ordered Hf0.75Zr0.25O2 (space group No. 2), Dy atom occupying a Zr lattice site (DyZr)
functional: r2SCAN with HSE06 band edges
emission linewidth at room temperature for electron capture by the 0 charge state: 0.62 eV

KNaNdTaO5 (space group No. 129), Mn atom occupying a Ta lattice site (MnTa)
functional: r2SCAN with HSE06 band edges
remark: further charges may be stable
emission linewidth at room temperature for electron capture by the 0 charge state: 0.73 eV